Calculated properties

[r2SCAN+rVV10 with HSE06 band edges] orthorhombic PdF₄ (110) grown on trigonal SnSe₂ (0001): ΔEv (PdF₄ relative to SnSe₂) = -1.67 eV, ΔEc (PdF₄ relative to SnSe₂) = 0.02 eV
[r2SCAN+rVV10 with HSE06 band edges] tetragonal MnF₂ (110) grown on rutile CoF₂ (110): ΔEv (MnF₂ relative to CoF₂) = -0.153 eV, ΔEc (MnF₂ relative to CoF₂) = -0.303 eV
[r2SCAN+rVV10 with HSE06 band edges] cubic Li₂Se (110) grown on monoclinic Cu₂GeS₃ (010): ΔEv (Li₂Se relative to Cu₂GeS₃) = -1.14 eV, ΔEc (Li₂Se relative to Cu₂GeS₃) = 1.30 eV
[r2SCAN+rVV10 with HSE06 band edges] cubic Dy₂O₃ (110) grown on orthorhombic GeAsSe (001) (remark: 4f levels left out): ΔEv (Dy₂O₃ relative to GeAsSe) = -0.21 eV, ΔEc (Dy₂O₃ relative to GeAsSe) = 3.00 eV
[r2SCAN+rVV10 with HSE06 band edges] tetragonal Ba₃In₂O₆ (001) grown on cubic PbSe (100): ΔEv (Ba₃In₂O₆ relative to PbSe) = -2.09 eV, ΔEc (Ba₃In₂O₆ relative to PbSe) = -0.289 eV
[r2SCAN+rVV10 with HSE06 band edges] hexagonal ZnO (112̄0) grown on tetragonal AlInP₂ (112) [zincblende (110)]: ΔEv (ZnO relative to AlInP₂) = -1.31 eV, ΔEc (ZnO relative to AlInP₂) = -0.97 eV
[r2SCAN+rVV10 with HSE06 band edges] cubic SnF₃ (111) grown on rhombohedral Ba₃Nb₂O₈ (0001): ΔEv (SnF₃ relative to Ba₃Nb₂O₈) = 0.51 eV, ΔEc (SnF₃ relative to Ba₃Nb₂O₈) = -1.71 eV
[r2SCAN+rVV10 with dielectric-dependent hybrid r2SCAN band edges] tetragonal InGaSb₂ (100) [zincblende (110)] grown on chalcopyrite CuInTe₂ (110) (remark: not checked against measurements): ΔEv (InGaSb₂ relative to CuInTe₂) = 0.38 eV, ΔEc (InGaSb₂ relative to CuInTe₂) = -0.35 eV
[r2SCAN+rVV10 with HSE06 band edges] cuprite Cu₂O (110) grown on hexagonal BN (0001): ΔEv (Cu₂O relative to BN) = 2.67 eV, ΔEc (Cu₂O relative to BN) = -0.899 eV
[r2SCAN+rVV10 with HSE06 band edges] fluorite CaF₂ (111) grown on antifluorite Na₂Te (111): ΔEv (CaF₂ relative to Na₂Te) = -5.25 eV, ΔEc (CaF₂ relative to Na₂Te) = 1.52 eV
[r2SCAN+rVV10 with HSE06 band edges] TiO₂ (112) [I4₁/amd] grown on fluorite-type HgF₂ (100): ΔEv (TiO₂ relative to HgF₂) = 0.637 eV, ΔEc (TiO₂ relative to HgF₂) = 1.74 eV
[r2SCAN+rVV10 with HSE06 band edges] Pmc21 AlInN2(010) [wurtzite (10-10)] on P42/nmc HfO2(101), fit 2: ΔEv (AlInN₂ relative to HfO₂) = 1.96 eV, ΔEc (AlInN₂ relative to HfO₂) = -1.83 eV